DFT results

Formula; Space group; Functional; Result
NiNbB; Cmcm, No. 63; r²SCAN; "quadrupole coupling size (Ni) 9.31 MHz; highest NQR line (Ni) 4.66 MHz; field gradient Vzz (B) 0.09 ×10²¹ V/m²; field gradient's asymmetry (B) 0.14; quadrupole coupling size (B) 0.085 MHz; highest NQR line (B) 0.043 MHz"
ScPd2Zn9; R-3m; r²SCAN; "quadrupole coupling size (Pd) 23.7 MHz; highest NQR line (Pd) 7.11 MHz"
Zn3Cu4MgSr2; P-4m2, No. 115; r²SCAN; "quadrupole coupling size (Mg) 1.49 MHz; highest NQR line (Mg) 0.448 MHz"
C10H12Cl2CuN4O2; P-1, No. 2; r2SCAN+rVV10; "quadrupole coupling size (O) 10.4 MHz; highest NQR line (O) 2.96 MHz; field gradient Vzz (Cl) 12.1 ×10²¹ V/m²; field gradient's asymmetry (Cl) 0.38; quadrupole coupling size (Cl) 23.9 MHz; highest NQR line (Cl) 12.2 MHz"